Calculated properties

r2SCAN meta-GGA predicts that Y2Be2GeO7 in P-42_1m, No. 113 has a constant-volume heat capacity at 50 K of 20 J/(mol K), a constant-volume heat capacity at 100 K of 72 J/(mol K), a constant-volume heat capacity at 200 K of 152 J/(mol K), a constant-volume heat capacity at 298 K of 203 J/(mol K), a constant-volume heat capacity at 600 K of 265 J/(mol K) and a constant-volume heat capacity at 1000 K of 286 J/(mol K).